First-principles data

When rhombohedral Ba2 Hf7 O16 in R-3 is calculated with r2SCAN, the compression modulus is 197 GPa.
When monoclinic Pt1 Rh1 V1 in C2/m is calculated with r2SCAN, the magnetic moment per atom is 0.00 Bohr magnetons per atom.
When monoclinic Fr1 H1 S3 in P2_1 is calculated with r²SCAN+rVV10, the E_above_hull is 34 meV atom⁻¹, the ρ_calc is 3.81 g/cm3 and the DFT+SOC formation energy is -0.539 eV per atom.
When As_Sb⁰ in tetragonal Al4 As1 P2 Sb1 in I-4 (40-atom cell, chemical potentials of the pure elements) is calculated with HSE06 (remark: doubtful: it includes the strain energy of another functional's geometry), the defect formation enthalpy ΔH_f is -0.86 eV.
When orthorhombic Ge1 O1 Pt1 in Pca2_1 is calculated with MACE-MPA-0 (machine-learned potential), the cell volume per atom is 14.6 Å³/atom.
When tetragonal Cd2 P4 Si1 Sn1 in I-4 is calculated with an optimally tuned hybrid (PBE-based), the tuned short-range exact-exchange admixture is 22.0 % and the spread of the WF selected for tuning is 3.13 Å².
We ran r²SCAN+rVV10 with HSE06 band edges on the trigonal Nd2O2S(01-11)/cubic Ge(100) interface, lattice match 2 (remark: 4f levels left out) and found that its valence band offset ΔE_v (positive if lower in Ge) is -3.02 eV and its conduction band offset ΔE_c (positive if lower in Ge) is 0.204 eV.
When monoclinic Cr1 Se4 Ti1 V1 in Cm (absolute temperature 300 K) is calculated with r2SCAN, the phonon thermal conductivity in the a direction inside one 100 nm grain is 3.3 W/mK, the b-axis κ_ph within one 100 nm crystallite is 5.0 W/mK and the intragrain lattice thermal conductivity along c for a grain size of 100 nm is 3.7 W/mK.
When orthorhombic Ca1 Cu1 Te3 Y1 in Cmcm is calculated with r²SCAN+rVV10, the ρ_calc is 5.67 g/cm3.
When hexagonal Hf in P6_3/mmc is calculated with r2SCAN, the number of electrons in occupied 5d states per Hf atom is 3.0 and the occupied Hf 5d band center relative to the Fermi level is -1.67 eV.
When tetragonal K1 O2 S1 U1 in P4mm is calculated with r2SCAN, the m_e* (DOS) is 8.3 m0, the conduction-band effective DOS at 300 K is 6.1e+20 cm⁻³, the energy of the next same-spin conduction band above the lowest conduction band is 0.05 eV, the m*_DOS,h is 46 m0, the N_v at 300 K is 7.9e+21 cm⁻³ and the splitting between the top valence band and the next same-spin band is 0.68 eV.
When D024 TiPd3 (0001) (TiPd3 termination above TiPd3) is calculated with r2SCAN, the avg. surface energy γ_s is 1.72 J/m^2 and the mean direction-averaged surface stress (tensile positive) is 1.7 N/m.
When tetragonal F4 Rb1 Ti1 (101) in P4/nmm is calculated with r2SCAN, the specific surface energy is 0.45 J/m^2.
When orthorhombic Br1 In3 Te4 in Pna2_1 is calculated with r²SCAN+rVV10, the modulus of rigidity is 11 GPa and the Young's modulus is 28 GPa.
We ran r²SCAN with spin–orbit coupling on tetragonal Ag2 Be1 Ge1 Se4 in I-4 (remark: The undoped crystal's own electrons and holes change the coefficient by 10 μV/K or more up to 10¹⁸ per cm³ at 900 K, and the second set's often at heavier doping and lower temperature too. Those values hang on the gap, and on giving electrons and holes the same relaxation time. r2SCAN usually makes a gap too narrow. HSE06 gives these bands a gap of 1.63 eV) and found that its intrinsic conductivity normalised by the relaxation time τ at 600 K is 0.00011 ×10¹⁸ per Ω m s and its intrinsic conductivity normalised by the relaxation time τ at 900 K is 0.0080 ×10¹⁸ per Ω m s.
We ran r²SCAN+rVV10 on orthorhombic Ba5Sb4(100) on top of tetragonal SnO2(110) and found that its ideal work of separation is 1.90 J/m^2, its d_min (film–substrate) is 2.39 angstrom and its interface dipole is -1.70 eV.
We ran HSE06 on Al_Sn in stannite Cu2HgSnS4 and found that its acceptor level (0/−1) above E_v is 0.03 eV and its acceptor level (0/−1) below E_c is 0.66 eV.
When La3RuSi2 in Pnma is calculated with r2SCAN, the La 5d contribution to N(E_F) in states per eV per La atom is 0.55, the La 4f contribution to N(E_F) in states per eV per La atom is 0.078, the Ru 4d contribution to N(E_F) in states per eV per Ru atom is 0.82 and the Si 3p contribution to N(E_F) in states per eV per Si atom is 0.50.
We ran r2SCAN on rhombohedral Sc2 Se3 in R-3 (absolute temperature 300 K) and found that its ω at 50% κ_ph accumulation is 49 cm⁻¹ and its ω at 90% κ_ph accumulation is 115 cm⁻¹.
We ran r²SCAN+rVV10 on trigonal Al2 I8 Mg1 Sb4 in P-3m1 and found that its compression modulus is 18 GPa.
When Na_i in orthorhombic B2 Ca1 O8 Si2 in Pnma is calculated with the study of a defect (r²SCAN, against HSE06's band edges), the defect formation energy at mid-gap under the most favorable growth conditions is 0.86 eV and the interstitial formation energy at mid-gap (elemental reference) is -0.25 eV.
We ran r²SCAN+rVV10 on orthorhombic Cd1 Cs1 Sm1 Te3 in Cmcm (absolute temperature 300 K) and found that its heat-carrier mean free path (median) is 15 nm, its median group speed of heat-conducting phonon modes is 1.3 km s⁻¹ and its median relaxation time of heat-carrying phonons is 12 ps.
When amorphous silicon aluminum oxynitride (Si0.53Al0.47O1.24N0.35) is calculated with r²SCAN+rVV10 (remark: a learned potential made the glass; this method failed its lab check; its conductivities tend to be low), the 100 K thermal conductivity by the Allen-Feldman (AF) method is 0.492 W/mK, the 150 K thermal conductivity by the Allen-Feldman (AF) method is 0.748 W/mK, the 200 K thermal conductivity by the Allen-Feldman (AF) method is 0.937 W/mK, the 250 K thermal conductivity by the Allen-Feldman (AF) method is 1.08 W/mK, the 400 K thermal conductivity by the Allen-Feldman (AF) method is 1.32 W/mK and the 500 K thermal conductivity by the Allen-Feldman (AF) method is 1.40 W/mK.
When AuBiW2O8 in P-1 is calculated with HSE06, the cell volume per atom is 14.0 Å³/atom.